Formula; Functional; ⁵⁷Fe Mössbauer quadrupole splitting ΔEQ [mm/s]
mullite-type Bi2Fe4O9; DFT (r2SCAN); 0.79